RbCrVI6 [P312] was studied in r²SCAN+U+rVV10, where its volume magnetization μ_0M equals 0.19 T.
Within r²SCAN+SOC, n-type carriers in triclinic La₄As₂O₄S₅ [P1] is found to have a Seebeck coefficient at 300 K and a carrier concentration of 1e+18 cm⁻³ of -666 uV/K, a Seebeck coefficient at 300 K and a carrier concentration of 1e+19 cm⁻³ of -467 uV/K, a Seebeck coefficient at 300 K and a carrier concentration of 1e+20 cm⁻³ of -270 uV/K and a Seebeck coefficient at 300 K and a carrier concentration of 1e+21 cm⁻³ of -85 uV/K.
Within HSE06, rhombohedral BiCO₃ [R3̄m] is found to have a calculated E_g^dir of 2.63 eV, a calculated SOC-corrected band gap of 2.02 eV and a calculated E_g^dir (with SOC) of 2.23 eV.
Within HSE06, monoclinic MnSnS₄ [P2/m] is found to have a calculated E_g^dir of 1.25 eV and a calculated SOC-corrected band gap of 0.94 eV.
Within r²SCAN, rhombohedral Sr₃Pd₇Sn₂ [R3̄m] is found to have an elastic stiffness C11 of 123 GPa, an elastic stiffness C12 of 62.5 GPa, an elastic stiffness C13 of 63.6 GPa, an elastic stiffness C33 of 164 GPa, an elastic stiffness C44 of 32.1 GPa and an elastic stiffness C14 of 8.1 GPa.
orthorhombic Y₃RhIr₂InSn₂ [Amm2] was studied in r²SCAN (remark: metallic, and in good metals electrons carry most of the heat), where its ratio of bulk to shear moduli (K/G) equals 3.06, its longitudinal wave velocity equals 4.22 km/s, its shear sound velocity equals 2.02 km/s, its Debye sound velocity v_D equals 2.27 km/s, its characteristic Debye temperature Θ equals 245 K and its minimum lattice thermal conductivity κ_min equals 0.60 W/m·K.
Within PBEsol, a neutral In interstitial in Au7AgIn6Sn2 [Pmm2] (32-atom cell) is found to have a density of electronic states g(E) within roughly 0.4 eV on either side of the Fermi level of 0.314 states/eV per atom.
Within HSE06+SOC, n-type carriers in monoclinic Na₃GaF₆ [P2₁/c] is found to have a Seebeck coefficient at 900 K and a carrier concentration of 1e+18 cm⁻³ of -562 uV/K, a Seebeck coefficient at 900 K and a carrier concentration of 1e+19 cm⁻³ of -365 uV/K and a Seebeck coefficient at 900 K and a carrier concentration of 1e+20 cm⁻³ of -179 uV/K.
Within r²SCAN, trigonal LaZrNi₂P₂ [P3̄m1] is found to have an imaginary part of the interband dielectric function at 0.5 eV of 21, an imaginary part of the interband dielectric function at 0.75 eV of 20, an imaginary part of the interband dielectric function at 1 eV of 19, an imaginary part of the interband dielectric function at 1.25 eV of 20, an imaginary part of the interband dielectric function at 1.5 eV of 15 and an imaginary part of the interband dielectric function at 2 eV of 13.
monoclinic KCdBe₂F₈ [C2/m] was studied in r²SCAN, where its net magnetization equals 0.08 μ_B/atom.
Within r²SCAN, rhombohedral Ag₃Al₂F₉ [R3̄c] is found to have an atomic volume of 12.1 Å³/atom.
melonite (NiTe₂) was studied in r²SCAN+rVV10, where its nickel 3d occupation number per atom equals 8.8, its centroid of the occupied Ni 3d PDOS (E_F = 0) equals -2.59 eV, its tellurium 5s occupation number per atom equals 1.9, its centroid of the occupied Te 5s PDOS (E_F = 0) equals -11.83 eV, its tellurium 5p occupation number per atom equals 4.2 and its centroid of the occupied Te 5p PDOS (E_F = 0) equals -3.66 eV.
Within r²SCAN+U, double perovskite NiMnSc₂O₆ is found to have an effective DOS N_v (T = 300 K) of 9.6e+19 cm⁻³, an energy separation to the next valence band of the same spin of 0.00 eV and an energy spacing ΔE between the α- and β-spin valence-band tops of 0.51 eV.
Within r²SCAN, Co2Al3Si [Fd-3m] is found to have a reflectance at 450 nm of 41 %, a reflectance at 550 nm of 48 %, a reflectance at 633 nm of 52 % and a reflectance at 650 nm of 52 %.
monoclinic Sc₂RuSi₂ [C2/m] was studied in r²SCAN, where its F_vib including zero-point energy at 50 K equals 45 meV per atom, its F_vib including zero-point energy at 100 K equals 43 meV per atom, its F_vib including zero-point energy at 200 K equals 31 meV per atom, its F_vib including zero-point energy at 298 K equals 10 meV per atom, its F_vib including zero-point energy at 600 K equals -97 meV per atom and its F_vib including zero-point energy at 1000 K equals -296 meV per atom.
Within r²SCAN+rVV10, C18H16BrNO4 [P21] is found to have an E_above_hull of 239 meV per atom, an atomization energy per atom of 5.05 eV per atom and a density of 1.62 g cm⁻³.
Within r²SCAN, orthorhombic Hf₃AsN [Cmcm] is found to have an atomic volume of 16.0 Å³/atom.
monoclinic MgTi₂O₂(PO₄)₂ [P2₁/c] (evaluated at temperature T = 600 K) was studied in r²SCAN, where its third-order anharmonic force in classically sampled thermal configurations as a percent of the harmonic force equals 18, its Γ_4ph as a percentage of Γ_total for heat-carrying phonons equals 15 and its tunnelling contribution as a percentage of thermal conductivity equals 29.
monoclinic V₂MoO₈ [C2/m] was studied in r²SCAN, where its elastic stiffness C44 equals 49.1 GPa, its elastic stiffness C55 equals 69.6 GPa, its elastic stiffness C66 equals 52.9 GPa, its elastic stiffness C15 equals 9.1 GPa, its elastic stiffness C25 equals -5.2 GPa and its elastic stiffness C35 equals -2.9 GPa.
Within r²SCAN, Cu6WSiS8 [P63mc] (at 600 K) is found to have a lattice thermal conductivity along the a axis within a single 100 nm grain of 1.5 W/m·K, a b-axis κ_ph within one 100 nm crystallite of 1.5 W/m·K and a phonon thermal conductivity in the c direction inside one 100 nm grain of 1.4 W/m·K.
monoclinic NaPb₂IO₆ [P2₁/c] was studied in r²SCAN shifted to the HSE06 gap+SOC, where its absorption threshold for vertical transitions at α = 1 μm⁻¹ equals 4.26 eV, its calculated blueshift of the absorption onset from the bandgap equals 0.07 eV, its absorption threshold for vertical transitions at α = 10 μm⁻¹ equals 4.49 eV, its coefficient of direct absorption for 589 nm light equals 0.00 per μm and its theoretical maximum power conversion efficiency of a 0.5 μm thick solar cell from direct absorption equals 0.0 %.
tetragonal RbGdF₄ [P4/mmm] was studied in HSE06, where its calculated band-gap energy equals 8.18 eV.
Within r²SCAN+rVV10, the ZnGeAs₂(100)/Sr₂TiO₄(001) interface is found to have a work of separation per unit area of 1.04 J/m², a shortest nearest-neighbour distance across the interface of 1.83 angstrom and an interface dipole potential step ΔV of 2.70 eV.
Within r²SCAN+rVV10, Ag2CdSiTe3S [Cm] (at 300 K) is found to have an a-axis phonon thermal conductivity κ_ph of 0.62 W/m·K, a lattice thermal conductivity along the b axis of 0.57 W/m·K and a c-axis phonon thermal conductivity k_ph of 0.58 W/m·K.
Within r²SCAN, tetragonal Ti₃VCo₂ [P4/mmm] is found to have a heat of formation of -0.24 eV per atom.
tetragonal Pd₅InAl [P4/mmm] was studied in r²SCAN, where its compression modulus equals 150 GPa.
orthorhombic Zr₃SnS [Pnma] was studied in r²SCAN, where its hyperbolic bandwidth equals 0.00 eV and its mean ε2 over 800–2500 nm (interband only, no Drude term) equals 41.
Within r²SCAN, monoclinic HfAgZn₁₁ [C2/m] is found to have a zz component of the Hf electric-field-gradient tensor in its principal axis system of -1.89 ×10²¹ V/m², a η of the EFG at Hf of 0.01, a size of the Hf NMR quadrupolar coupling C_Q of 154 MHz, a highest NQR transition frequency for Hf of 33.0 MHz, a zz component of the Ag electric-field-gradient tensor in its principal axis system of 3.65 ×10²¹ V/m² and a η of the EFG at Ag of 0.63.
orthorhombic SrNdAgSe₂S [Cmcm] was studied in r²SCAN+rVV10 shifted to the HSE06 gap (remark: 4f levels left out), where its calculated blueshift of the absorption onset from the bandgap equals 0.49 eV, its absorption threshold for vertical transitions at α = 10 μm⁻¹ equals 3.23 eV, its coefficient of direct absorption for 589 nm light equals 0.00 per μm and its theoretical maximum power conversion efficiency of a 0.5 μm thick solar cell from direct absorption equals 8.5 %.
tetragonal CaV₂Al₄ [I4/mmm] was studied in r²SCAN, where its compression modulus equals 89 GPa.
monoclinic ordered ScIn₂Te₁.₅S₂.₅ [Pm] (+1.5% shear deformation between [100] and [010]) was studied in OFR2, where its calculated band-gap energy equals 0.00 eV.
Within HSE06, monoclinic Rb₃Sm₂ErTe₆ [C2/m] (remark: 4f levels left out) is found to have a calculated band-gap energy of 1.92 eV.